Ag2HgGeSSe3 (space group Cm); PET-OMAD-S (machine-learned potential); lowest optical phonon at the zone centre (negative if imaginary) 21.94 cm⁻¹
HfSiO4 (space group I41/amd); r²SCAN; lowest optical phonon at the zone centre (negative if imaginary) 144.4 cm⁻¹; mean electronic relative permittivity 3.707; long-wavelength refractive index (mean over directions) 1.925; birefringence (extraordinary less ordinary index) 0.053 [experiment: HfSiO4 (phase not stated): electronic permittivity 3.8]
Zr3O2S (space group P63/mmc); MACE-MPA-0 (machine-learned potential); lowest optical phonon at the zone centre (negative if imaginary) 53.55 cm⁻¹
In2GaNAs2 (space group I-4m2); GGA-PBEsol; lowest optical phonon at the zone centre (negative if imaginary) 51.58 cm⁻¹
SrYAu2Ga2 (space group P-3m1); GGA-PBEsol; lowest optical phonon at the zone centre (negative if imaginary) 68.12 cm⁻¹
BiSbAs2 (space group R3m), under uniaxial strain of +0.5% in the [1-100] direction; rVV10; lowest optical phonon at the zone centre (negative if imaginary) 37.55 cm⁻¹
NbSTe (space group P3m1); rVV10; lowest optical phonon at the zone centre (negative if imaginary) 19.40 cm⁻¹
CaFe2I6 (space group C2/m); rVV10 (remark: doubtful: the run may have ended in a false, metastable or unconverged electronic or spin state); lowest optical phonon at the zone centre (negative if imaginary) -133.1 cm⁻¹
Ti4CO (space group P2/m); GGA-PBEsol; lowest optical phonon at the zone centre (negative if imaginary) 177.5 cm⁻¹
Mg2SiGeBi4 (space group I-4), keeping the Mg2SiGeSb4 lattice; PET-OMat-S (machine-learned potential); lowest optical phonon at the zone centre (negative if imaginary) -26.33 cm⁻¹
BaMnGe (space group P4/nmm), (100) plane strained biaxially by -2%; r²SCAN (remark: doubtful: this method may have relaxed the cell to another structure than the given one); lowest optical phonon at the zone centre (negative if imaginary) 62.51 cm⁻¹
Ba2NiTeO6 (space group Fm-3m); GGA-PBEsol (remark: not the ground state); lowest optical phonon at the zone centre (negative if imaginary) -27.30 cm⁻¹
La6CoO12 (space group R-3); r²SCAN; lowest optical phonon at the zone centre (negative if imaginary) -137.5 cm⁻¹
CaBi2ZrO6 (space group R3), at 6 GPa; GGA-PBEsol; lowest optical phonon at the zone centre (negative if imaginary) 92.93 cm⁻¹; mean electronic relative permittivity 5.940; long-wavelength refractive index (mean over directions) 2.437; birefringence (extraordinary less ordinary index) -0.092
AlB2-type ScB2, +1.6% (0001) biaxial strain, out-of-plane dimension fixed; PET-OMat-S (machine-learned potential); lowest optical phonon at the zone centre (negative if imaginary) 395.4 cm⁻¹
PtB (space group I4/mmm); r²SCAN; lowest optical phonon at the zone centre (negative if imaginary) 116.9 cm⁻¹; resistivity from phonons at 300 K (in the basal plane) 6.893 μΩ cm; resistivity from phonons at 300 K (along c) 18.37 μΩ cm; electron-phonon coupling constant λ 0.108; electrons' mean free path at 300 K 42.19 nm